Formula & Space group & Method & Unit cell volume [Å³] & Number of atoms in the cell & Volume per atom [Å³] \\
\hline
BaHfIrAl & F$\bar{4}$3m, cubic & BEEF-vdW & 334.7 & 16 & 20.92 \\